formula & space group & theory & result \\
\hline
intermetallic Ta$_4$Cu$_3$ & P6/mmm & LDA & unit cell volume 101.5 Å³; number of formula units Z 1 \\
intermetallic W$_3$Ag & Pm-3m & AM05 & unit cell volume 61.65 Å³; number of atoms in the cell 4 \\